Computed values

[DFT (r2SCAN)] huntite-type neodymium gallium borate: conventional cell volume (hexagonal axes) = 587.4 Å³, number of formula units Z = 3, volume per atom = 9.790 Å³
[DFT (LDA)] PbTe2Zn [P3m1]: unit-cell volume = 258.2 Å³, number of atoms in the cell = 8
[DFT (LDA)] Ba2FeO6V [P4/mmm]: unit cell volume = 116.6 Å³, number of atoms in the cell = 10, volume per atom = 11.66 Å³
[HISS] CuGeSbTe [R3m]: cell volume V (hexagonal axes) = 323.2 Å³, number of formula units Z = 3
[DFT-PBEsol] yttrium monohydride [P-3m1]: unit cell volume (4 atoms) = 67.56 Å³
[DFT (r2SCAN)] CdMgPb2Se6Sn2 [C2]: cell volume = 633.4 Å³, number of atoms in the cell = 24, volume per atom = 26.39 Å³
[PET-OMat-S (machine-learned potential)] KIn2CSb [P4mm]: unit cell volume (Z = 1) = 143.5 Å³
[PET-OMat-S (machine-learned potential)] Co3FeN [Pm-3m]: volume of the unit cell (5 atoms) = 52.01 Å³